formula, space group, functional, total magnetic moment per atom [Bohr magnetons per atom]
orthorhombic Cl2Cr, Pnnm, r²SCAN+U+rVV10, 0.00
Mg2Zn3SeS4, I-4m2, HSE06 hybrid DFT, 0.00
MoReRuB, Amm2, r2SCAN meta-GGA, 0.00
Ti2O3(OH)2·2H2O, P-1, r2SCAN meta-GGA, 0.00